formula  space group  method  result
Bi2 Se3  No. 167  PBEsol  cell volume (hexagonal axes) 922.7 Å³; number of formula units Z 6
Au1 Se2 Tl1  No. 119  r2SCAN  cell volume (Z = 2) 207.2 Å³
Al3 Au4 Ga1 Mg4  No. 215  PBEsol  cell volume 235.9 Å³; number of formula units Z 1; volume per atom 19.66 Å³
MgNbCu2  Fm-3m  HISS  volume of the conventional unit cell 237.1 Å³; number of formula units Z 4; volume per atom 14.82 Å³
Na2Ta4O11  R-3c  optB86b-vdW  unit-cell volume (hexagonal axes, Z = 6) 1235 Å³
LaCl  R-3m  LDA  volume of the conventional unit cell (hexagonal axes) 362.5 Å³; number of atoms in the cell 12
4Ha-NbSe2  -  r2SCAN+rVV10  conventional cell volume 268.8 Å³; number of atoms in the cell 12
As2 Ba1 Ni2  No. 12  PET-OMat-S (machine-learned potential)  conventional cell volume (Z = 2) 203.6 Å³; volume per atom 20.36 Å³
SrLiBiTe3  P21/m  SOGGA  unit cell volume 375.5 Å³; number of atoms in the cell 12; volume per atom 31.29 Å³
Nb1 S2  No. 164  LDA  unit-cell volume 53.15 Å³; number of formula units Z 1
B2 Os1 W2  No. 128  r2SCAN  conventional cell volume (Z = 4) 223.6 Å³
Ag1 Te1 Y2  No. 166  HSE06  conventional cell volume (hexagonal axes) 337.4 Å³; number of formula units Z 3
Co3 Ni20 P6  No. 225  PBE  conventional cell volume (Z = 4) 1320 Å³
TaRh2Al  I4/mmm  SevenNet-l3i5 (machine-learned potential)  cell volume (8 atoms) 120.4 Å³; volume per atom 15.05 Å³
VCu  Cmmm  r2SCAN  unit cell volume 99.79 Å³; number of atoms in the cell 8
Ge1 O6 Si2  No. 21  r2SCAN  cell volume V (18 atoms) 260.7 Å³